W2O3Cl6 (space group Cmm2) by r2SCAN+D4 → calculated density 3.66 g/cc, decomposition energy ΔEd (compound minus competing phases) 23 meV per atom
monoclinic Ho₅Tl₃ (space group No. 15) by r2SCAN → calculated density 10.51 g/cc, decomposition energy ΔEd (compound minus competing phases) 5 meV per atom, electronic DOS g(EF) 0.78 per eV per atom
orthorhombic TlBaI₃ (space group No. 63) by r2SCAN+rVV10 → calculated density 5.24 g/cc, decomposition energy ΔEd (compound minus competing phases) 63 meV per atom, atomisation energy per atom 3.27 eV per atom
tetragonal Sr₂ScTaO₆ (space group No. 87) by r2SCAN → calculated density 6.30 g/cc, decomposition energy ΔEd (compound minus competing phases) -73 meV per atom, atomisation energy per atom 6.76 eV per atom
hexagonal MgHg₃In₂ (space group No. 187) by r2SCAN → calculated density 9.75 g/cc, decomposition energy ΔEd (compound minus competing phases) 46 meV per atom, atomisation energy per atom 1.36 eV per atom, electronic DOS g(EF) 0.36 per eV per atom
orthorhombic Ba₂MgO₃ (space group No. 36) by r2SCAN → calculated density 5.12 g/cc, atomisation energy per atom 5.14 eV per atom
cubic LiCoH₃ (space group No. 221) by r2SCAN → calculated density 3.42 g/cc, atomisation energy per atom 2.90 eV per atom, electronic DOS g(EF) 0.06 per eV per atom
tetragonal AcAlF₆ (space group No. 132) by r2SCAN+rVV10 → calculated density 5.77 g/cc, decomposition energy ΔEd (compound minus competing phases) 77 meV per atom, atomisation energy per atom 5.81 eV per atom
ThNBr (space group P4/nmm) by r2SCAN → calculated density 8.02 g/cc, decomposition energy ΔEd (compound minus competing phases) -332 meV per atom, atomisation energy per atom 6.26 eV per atom
hexagonal Li₂RaBaH₆ (space group No. 194) by r2SCAN → calculated density 4.75 g/cc, decomposition energy ΔEd (compound minus competing phases) 12 meV per atom, atomisation energy per atom 2.65 eV per atom
monoclinic Ca₂TaVO₆ (space group No. 11) by r2SCAN+U → calculated density 5.79 g/cc, decomposition energy ΔEd (compound minus competing phases) 14 meV per atom
La3RuIr2Sn3 (space group P-62m) by r2SCAN → calculated density 10.07 g/cc, decomposition energy ΔEd (compound minus competing phases) 16 meV per atom, atomisation energy per atom 5.44 eV per atom, electronic DOS g(EF) 0.68 per eV per atom
tetragonal TaVW₂B₆ (space group No. 109) by r2SCAN → calculated density 11.94 g/cc, atomisation energy per atom 7.14 eV per atom, electronic DOS g(EF) 0.33 per eV per atom
HfMn2 (space group P63/mmc) by r2SCAN → calculated density 10.08 g/cc, decomposition energy ΔEd (compound minus competing phases) -79 meV per atom, atomisation energy per atom 4.46 eV per atom, electronic DOS g(EF) 0.49 per eV per atom
trigonal Cs₄PtAu₃ (space group No. 164) by r2SCAN+rVV10 → calculated density 7.29 g/cc, decomposition energy ΔEd (compound minus competing phases) 16 meV per atom, atomisation energy per atom 2.86 eV per atom, electronic DOS g(EF) 0.40 per eV per atom
hexagonal GdPtSi (space group No. 194) by r2SCAN → calculated density 10.30 g/cc, decomposition energy ΔEd (compound minus competing phases) 28 meV per atom, atomisation energy per atom 5.99 eV per atom, electronic DOS g(EF) 0.79 per eV per atom
tetragonal Cs₂KTiF₆ (space group No. 139) by r2SCAN → calculated density 4.12 g/cc, decomposition energy ΔEd (compound minus competing phases) -47 meV per atom, atomisation energy per atom 4.58 eV per atom
monoclinic PmMg₉Cd₆Bi₁₁ (space group No. 6) by r2SCAN → calculated density 6.54 g/cc, decomposition energy ΔEd (compound minus competing phases) 57 meV per atom, electronic DOS g(EF) 0.04 per eV per atom
orthorhombic LiSrPo₃ (space group No. 20) by r2SCAN+rVV10 → calculated density 7.28 g/cc, decomposition energy ΔEd (compound minus competing phases) 128 meV per atom, atomisation energy per atom 3.06 eV per atom, electronic DOS g(EF) 0.48 per eV per atom
orthorhombic K₂ZrTe₃ (space group No. 36) by r2SCAN+rVV10 → calculated density 3.90 g/cc, atomisation energy per atom 3.73 eV per atom
cubic Cs₂TeF₆ (space group No. 225) by PBE → calculated density 3.82 g/cc, decomposition energy ΔEd (compound minus competing phases) 11 meV per atom, atomisation energy per atom 3.66 eV per atom
orthorhombic Mn₂BeB₂ (space group No. 65) by r2SCAN → calculated density 5.53 g/cc, electronic DOS g(EF) 0.42 per eV per atom
tetragonal LiMn(O₂)(PO₄) (space group No. 84) by r2SCAN+U → calculated density 3.34 g/cc, decomposition energy ΔEd (compound minus competing phases) 109 meV per atom
rhombohedral Li₃ZnGe (space group No. 160) by r2SCAN → calculated density 3.64 g/cc, decomposition energy ΔEd (compound minus competing phases) 42 meV per atom, atomisation energy per atom 2.33 eV per atom, electronic DOS g(EF) 0.19 per eV per atom
Ni5O8 (space group R-3m) by r2SCAN → calculated density 5.54 g/cc, atomisation energy per atom 4.46 eV per atom, electronic DOS g(EF) 0.37 per eV per atom
orthorhombic Pb(IO₃)F (space group No. 29) by r2SCAN+rVV10 → calculated density 7.10 g/cc, decomposition energy ΔEd (compound minus competing phases) 21 meV per atom, atomisation energy per atom 3.46 eV per atom
tetragonal RbPuO₄ (space group No. 123) by r2SCAN → calculated density 6.01 g/cc, atomisation energy per atom 4.91 eV per atom
tetragonal PbTc₂O₆ (space group No. 123) by r2SCAN → calculated density 7.20 g/cc, atomisation energy per atom 5.09 eV per atom, electronic DOS g(EF) 0.32 per eV per atom
monoclinic Ni₄GeP (space group No. 11) by r2SCAN → calculated density 8.18 g/cc, atomisation energy per atom 4.68 eV per atom, electronic DOS g(EF) 0.445 per eV per atom
KCu3S3 (space group P4/nmm) by r2SCAN → calculated density 4.12 g/cc, decomposition energy ΔEd (compound minus competing phases) 55 meV per atom, atomisation energy per atom 3.59 eV per atom, electronic DOS g(EF) 0.69 per eV per atom
trigonal Cr₃TeBr₇ (space group No. 156) by r2SCAN → calculated density 4.48 g/cc, decomposition energy ΔEd (compound minus competing phases) 11 meV per atom, atomisation energy per atom 2.99 eV per atom
tetragonal Sr₂ZrGeO₆ (space group No. 87) by r2SCAN → calculated density 5.82 g/cc, atomisation energy per atom 6.07 eV per atom